First-principles data

compound & symmetry & case & method & remark & result \\
\hline
Cs2O2 & Immm & interstitial H, in the growth that favours it most & r2SCAN+rVV10 with HSE06 band edges & further charges may be stable & formation energy E$_f$ of the defect with charge +1 for a Fermi level at the top of the valence band 1.63 eV; formation energy E$_f$ of the defect with charge 0 for a Fermi level at the top of the valence band 0.94 eV; formation energy E$_f$ of the defect with charge -1 for a Fermi level at the top of the valence band 2.02 eV \\
VCrB & Cmcm, no. 63 & - & r2SCAN & - & ħω_p 1.93 eV; v$_F$,rms 3.02 ×10⁵ m/s; ρλ 42.4 ×10⁻¹⁶ Ω m²; lowest plasma frequency ω$_p$ 1.46 eV; largest intraband plasma frequency 2.42 eV; product of resistivity and electron mean free path along the most favourable axis 29.6 ×10⁻¹⁶ Ω m² \\
MoAlSi & Fdd2, no. 43 & - & PET-OMAD-S (machine-learned potential) & - & lowest optical-branch frequency at the BZ center (negative for an imaginary mode) 157.5 1/cm \\
ZrAuCu$_4$ & F-43m, no. 216 & - & HISS & - & lowest optical-branch frequency at the BZ center (negative for an imaginary mode) 107.8 1/cm \\
Ga$_3$NPSb & Cm, no. 8 & (010)-oriented surface, d$_{slab}$ = 5.6 Å & HISS & - & valence band maximum below the vacuum level 5.76 eV \\
Ba2MgAg3Sb4 & P-4m2 & - & r2SCAN+rVV10 & - & V$_{zz}$(Ba) 2.99 ×10²¹ V/m²; (V$_{xx}$ − V$_{yy}$)/V$_{zz}$ at the Ba site 0.20; absolute value of eQV_zz/h at the barium nucleus 17.1 MHz; highest NQR transition frequency for Ba 8.60 MHz; V$_{zz}$(Mg) -0.23 ×10²¹ V/m²; (V$_{xx}$ − V$_{yy}$)/V$_{zz}$ at the Mg site 0.00 \\
CaZn$_2$In & Pmma, no. 51 & - & r2SCAN & - & enthalpy of formation -0.36 eV/atom \\
MoSeS & P-3m1, no. 164 & Ni$_{\mathrm{Mo}}$ & r2SCAN+rVV10 with HSE06 band edges & further charges may be stable & zero-phonon transition energy for electron capture by the q = 0 defect 0.72 eV; Franck–Condon shift for electron capture at charge 0 0.07 eV; luminescence peak if a centre of charge 0 captures an electron radiatively 0.65 eV; FWHM at 300 K of the luminescence from electron capture by a centre of charge 0 0.14 eV \\